At the r²SCAN level, SnCuRu2 (space group Pm, monoclinic) shows a net moment per formula unit of 0.00 μB.

At the r2SCAN+rVV10 level, Fe2TeSe (space group P4mm, tetragonal) shows a net moment per formula unit of 0.00 μB.

At the optB86b-vdW level, GeF4 (space group Cmce) shows a net moment per formula unit of 0.00 μB.

According to LDA, ReTi3Se8 (space group P-3m1, trigonal) (remark: another spin order may be lower) has a net moment per formula unit of 0.56 μB.